Computed values

* tetragonal Rb2MnH5 [P4/mmm, tetragonal]: DFT (r2SCAN) mean-field ordering temperature 344 K, paramagnetic Curie–Weiss temperature -255 K, spin-wave bandwidth 54 meV, maximum spin-wave velocity 32 km s⁻¹, minimum spin-wave velocity 1.8 km s⁻¹
* tetragonal MgTiZn [P4/nmm, tetragonal]: DFT (r2SCAN) calculated E_gap 0.0 eV
* ScAl2Ge [P4/mmm]: DFT (r2SCAN) imaginary part of the interband dielectric function at 3 eV 14, imaginary part of the interband dielectric function at 5 eV 10
* triclinic RbMnCr2O8 [P-1, triclinic]: r²SCAN+U effective mass of holes in a direction inclined at 6° to [1−10] 3.1 m₀, hole effective mass mh* at 4° from the (001) normal 12 m₀, effective mass of holes in a direction inclined at 7° to [110] 25 m₀
* orthorhombic Cs3Tl7Bi4 [Immm, orthorhombic]: r²SCAN+rVV10, with independent particles extinction coefficient k of the film at 248 nm 1.92, film refractive index at 248 nm 1.06
* half-Heusler HoPtSb, mobile electrons: r²SCAN + spin-orbit coupling (remark: The undoped crystal's own electrons and holes change the coefficient by 10 μV/K or more up to 10¹⁸ per cm³ at 600 K and up to 10¹⁹ at 900 K, and the second set's often at heavier doping and lower temperature too. Those values hang on the gap, and on giving electrons and holes the same relaxation time. In the DFT code and without spin-orbit coupling, HSE06 gives these bands a gap of 0.74 eV) thermoelectric power (TEP) at room temperature with doping of 1e+18 per cubic centimetre -115 uV/K, thermoelectric power (TEP) at room temperature with doping of 1e+19 per cubic centimetre -73 uV/K, thermoelectric power (TEP) at room temperature with doping of 1e+20 per cubic centimetre -134 uV/K, thermoelectric power (TEP) at room temperature with doping of 1e+21 per cubic centimetre -70 uV/K
* Mn2B3 [Cmcm], spins alternating (001) planes: hybrid DFT (HSE06) electronic DOS in a window of about ±0.2 eV centered on the Fermi energy 0.265 states/eV per atom, maximum atom-resolved spin moment 2.929 μ_B
* Heusler TiRu2Al [Fm-3m]: PET-OMat-S (machine-learned potential) E_form -0.7 eV per atom
* Cs2Sn2SeS2 [C2/m]: r²SCAN+rVV10 electron DOS mass mde 3.3 m₀, CB effective density of states at room temperature 1.5e+20 cm⁻³, splitting between the lowest and second-lowest conduction bands 0.56 eV, hole effective mass 0.57 m₀, mdh* 0.96 m₀, effective density of states at the valence band edge at room temperature 2.3e+19 cm⁻³
* orthorhombic CoRhAs [Pnma, orthorhombic]: DFT (r2SCAN) imaginary part of the interband dielectric function at 0.5 eV 41, imaginary part of the interband dielectric function at 0.75 eV 35, imaginary part of the interband dielectric function at 1 eV 30, imaginary part of the interband dielectric function at 1.25 eV 22, imaginary part of the interband dielectric function at 1.5 eV 22, imaginary part of the interband dielectric function at 2 eV 19
* PdSi64 [R-3m]: DFT (r2SCAN) energy above the convex hull 29 meV per atom, E_coh 4.65 eV per atom, density 2.42 g/cc
* hexagonal Mg2Ga2O5 [P63/mmc, hexagonal]: hybrid DFT (HSE06) (remark: doubtful: it includes the strain energy of another functional's geometry) E_form -2.3 eV per atom
* AuAlS2 [R-3m], at 300 K: DFT (r2SCAN) phonon frequency at which cumulative κ_lat reaches 50% of the total 75 cm⁻¹, phonon frequency at which cumulative κ_lat reaches 90% of the total 203 cm⁻¹
* triclinic Y4CoCr3O12 [P-1, triclinic]: r²SCAN+U energy above the convex hull 4 meV per atom, density 5.86 g/cc
* Cu2PO4 [P-1]: PBEsol+U static dielectric constant ε0 12
* orthorhombic CrNi5Rh2 [Pbam, orthorhombic]: DFT (r2SCAN) mean Bader atomic volume of chromium 9.6 Å³, mean Bader atomic volume of nickel 10.9 Å³, mean Bader atomic volume of rhodium 15.0 Å³